First-principles data

According to rev-vdW-DF2, tungsten rhenium selenide (WReSe4) in No. 187 has a cell volume (6 atoms) of 122.5 Å³.
At the GGA-PBEsol level, Al3GaN2P2 in No. 156 shows a cell volume of 122.1 Å³, a number of formula units Z of 1 and a volume per atom of 15.26 Å³.
At the r2SCAN+rVV10 level, C14H9IN4O2 in P21 shows a cell volume of 655.2 Å³, a number of atoms in the cell of 60 and a volume per atom of 10.92 Å³.
According to MACE-MPA-0 (machine-learned potential), HfSr2GeO6 in No. 225 has a cell volume of 504.4 Å³ and a number of formula units Z of 4.
At the r²SCAN level, PbHf2O6 in Pbcn shows a cell volume of 457.9 Å³ and a number of formula units Z of 4.
At the r²SCAN level, the Li-Ir compound LiIr2 in No. 227 shows a cell volume of 383.5 Å³ and a number of formula units Z of 8.
According to SevenNet-l3i5 (machine-learned potential), GaInSc4Al2N8 in No. 65 has a cell volume of 346.8 Å³ and a number of formula units Z of 2.
According to r²SCAN, the Pd-Ni-In compound PdNiIn in No. 129 has a cell volume of 95.27 Å³ and a number of formula units Z of 2.
At the r²SCAN level, gadolinium titanium osmium boride (GdTi2Os4B) in No. 10 shows a cell volume of 236.5 Å³ and a number of formula units Z of 2.
According to rigid-ion Morse (force field), barium digermanate (BaGe2O5) in No. 2 has a cell volume (Z = 2) of 199.5 Å³.
According to RPBE, lead nickel tin sulfide (PbNi3SnS2) in No. 166 has a cell volume (hexagonal axes, 21 atoms) of 386.3 Å³.
According to LDA, sulfur(IV) oxide (SO2) in No. 4 (remark: doubtful: it relaxed to a cell whose proportions differ from the given one's by over 8%) has a cell volume of 89.63 Å³ and a number of atoms in the cell of 6.
According to r2SCAN+rVV10, silver(I) bromide (AgBr) in No. 216 has a cell volume of 237.4 Å³, a number of formula units Z of 4 and a volume per atom of 29.68 Å³.
At the r²SCAN level, CsRbN6 in No. 97 shows a cell volume of 326.1 Å³ and a number of formula units Z of 2.
At the r2SCAN+rVV10 level, TiTe2 in P63mc shows a cell volume of 167.9 Å³ and a number of atoms in the cell of 6.
According to r²SCAN, the W-Ir compound WIr2 in No. 15 has a cell volume of 175.8 Å³ and a number of formula units Z of 4.
According to PET-MAD-S 1.6 (machine-learned potential), Cu3Ni3Sn2 in Pm has a cell volume (Z = 1) of 105.3 Å³.
According to r2SCAN+rVV10, scandium titanium bismuth antimonide (Sc2Ti2BiSb) in No. 107 has a cell volume of 255.4 Å³ and a number of atoms in the cell of 12.
According to BLYP, hexagonal lanthanum(III) bromide has a cell volume (Z = 2) of 281.5 Å³.
According to r2SCAN+U, iron aluminum fluoride (FeAl2F9) in No. 164 has a cell volume of 150.2 Å³ and a number of atoms in the cell of 12.
According to GGA-PBEsol, the Ni-Mn-Cu compound Ni4Mn3Cu in No. 42 (remark: doubtful) has a cell volume of 352.3 Å³ and a number of formula units Z of 4.
At the GGA-PBE level, the Li-Mg-Ga compound Li2MgGa2 in No. 141 shows a cell volume of 378.6 Å³ and a number of atoms in the cell of 20.
At the r2SCAN+D3(BJ) level, the V-Cu compound V3Cu2 in No. 139 shows a cell volume of 122.8 Å³ and a number of atoms in the cell of 10.
At the r2SCAN+rVV10 level, InCuGe2O6 in No. 146 shows a cell volume (hexagonal axes, Z = 3) of 299.6 Å³.